With HSE06, we obtain for BaRh2Sn (R-3m) (-1.5% uniaxial strain along [0001]) a lowest zone-centre optic mode frequency (negative when imaginary) of 60.29 cm^-1. With PET-OMat-S+D3(BJ) (machine-learned potential), we obtain for ordered Sc0.75In0.25N (Pmmm) (+2.4% biaxial strain in the (010) plane) a lowest zone-centre optic mode frequency (negative when imaginary) of 113.1 cm^-1. Calculations on Pb4SnTe5 (C2/m) with GFN1-xTB (tight binding) yield a lowest zone-centre optic mode frequency (negative when imaginary) of 46.65 cm^-1. With optB88-vdW, we obtain for HfSeH2 (R-3m) a lowest zone-centre optic mode frequency (negative when imaginary) of 51.31 cm^-1.